Simulation summary

At the DFT-HSE06 level, the C-Nb pair (C_O–Nb_Hf) in monoclinic hafnium dioxide in P2₁/c (remark: C_O–Nb_Hf(+7) may not be converged; the host may rearrange around C_O(+6); C_O(+6) may not be converged) shows a pair binding energy (positive means attraction) for C_O⁶⁺ + Nb_Hf¹⁺ → (C_O-Nb_Hf)⁷⁺ of -1.07 eV.
According to DFT-HSE06, the Ge-Sn pair (Ge_Si–Sn_Si) in low quartz (silicon dioxide) (remark: the host may rearrange around Ge_Si–Sn_Si(-2); a lower state of Ge_Si–Sn_Si(-2) may be missing) has a pair binding energy (positive means attraction) for Ge_Si¹⁻ + Sn_Si¹⁻ → (Ge_Si-Sn_Si)²⁻ of 0.86 eV.
According to DFT-HSE06, the In-N pair (In_Ga–Nᵢ) in wurtzite gallium(III) nitride (remark: In_Ga–N_i(-1) is lower with its parts further apart) has a pair binding energy (positive means attraction) for Fermi level at the conduction band minimum of -0.28 eV.
According to PBE0, Li on Zn's site next to a vacancy of In in InGaZnO4 in P2/m (an ordered alloy) (remark: Li_Zn–v_In can rearrange into a lower defect) has a pair binding energy (positive means attraction) for Li_Zn¹⁻ + V_In²⁻ → (Li_Zn-V_In)³⁻ of -0.17 eV.
According to DFT-HSE06, the Mg-Mg pair (Mg_Zr–Mg_Zr) in baddeleyite (zirconium oxide) has a pair binding energy (positive means attraction) for Fermi level in the middle of the gap of -0.60 eV and a pair binding energy (positive means attraction) for Fermi level at the conduction band minimum of -0.60 eV.